First-principles data

Calculations on La2RhPt3P4 in P-4m2 with r²SCAN yield a net magnetization of 0.0 μB per atom.
Calculations on BaSr2As2 in P-3m1 with r2SCAN+rVV10 and r2SCAN yield a strongest infrared line wavenumber of 158 cm^-1, an intensity of the strongest infrared line of 599 km/mol, a total intensity of the IR-active modes of 1104 km/mol and a highest longitudinal-optic (LO) polar mode frequency of 198 cm^-1.